Within r2SCAN, TlGdTe2 [R-3m] is found to have a net moment per formula unit of 0.00 μB.